Computed values

ScZrMnCo3 (R3m)
functional: r2SCAN meta-GGA
magnetization M: 0.87 μ_B/atom

CaMnRhGe2 (I-4m2)
functional: r2SCAN meta-GGA
magnetization M: 0.00 μ_B/atom

CaSc2MoO6 (No. 1)
functional: r²SCAN+U
magnetization M: 0.00 μ_B/atom

CaCu3Pt4O12 (Im-3)
functional: r2SCAN meta-GGA
magnetization M: 0.00 μ_B/atom

KNiNpS3 (No. 63)
functional: r2SCAN meta-GGA
magnetization M: 0.00 μ_B/atom

FeZrF6 (No. 71)
functional: r²SCAN+U
magnetization M: 0.00 μ_B/atom

NaCeIn2I6 (No. 146)
functional: r²SCAN+U
magnetization M: 0.10 μ_B/atom

IrCo7Ni2 (C2/m), (100) surface, 12.5 Å film
functional: r2SCAN meta-GGA
magnetization M: 1.53 μ_B/atom

Rb2Cu2TiSe4 (No. 132)
functional: r²SCAN+rVV10
magnetization M: 0.00 μ_B/atom

Y2Zn (No. 139)
functional: r2SCAN meta-GGA
magnetization M: 0.00 μ_B/atom

V2Ni12P7 (P-6)
functional: r2SCAN meta-GGA
magnetization M: 0.00 μ_B/atom

Cs5Ga3Se7 (C2/m)
functional: r²SCAN+rVV10
magnetization M: 0.00 μ_B/atom

lithium trisilicate (No. 57)
functional: r2SCAN meta-GGA
magnetization M: 0.00 μ_B/atom

Ag2CuFeO4 (No. 10)
functional: r²SCAN+U
magnetization M: 0.00 μ_B/atom

GaCoF6 (No. 148)
functional: r²SCAN+SOC
magnetization M: 0.50 μ_B/atom

O3-type potassium chromite
functional: r²SCAN+U
magnetization M: 0.00 μ_B/atom

YNiTiS5 (No. 143)
functional: r²SCAN+rVV10
remark: the magnetic order is undecided
magnetization M: 0.01 μ_B/atom

Zn3InSi (P4/mmm)
functional: r2SCAN meta-GGA
magnetization M: 0.00 μ_B/atom

ScMn6In6 (No. 71)
functional: r2SCAN meta-GGA
magnetization M: 0.00 μ_B/atom

PdAuBr4 (P-1)
functional: r²SCAN+rVV10
magnetization M: 0.00 μ_B/atom

C7H7CeN2O8 (P-1)
functional: r²SCAN+rVV10
magnetization M: 0.04 μ_B/atom

Cd2MnO3 (No. 186)
functional: DFT-LDA
remark: not the ground state
magnetization M: 0.80 μ_B/atom

Ti2CuZn5 (I4/mmm)
functional: r2SCAN meta-GGA
magnetization M: 0.25 μ_B/atom

LaScNi10 (Pmmm)
functional: r2SCAN meta-GGA
magnetization M: 0.31 μ_B/atom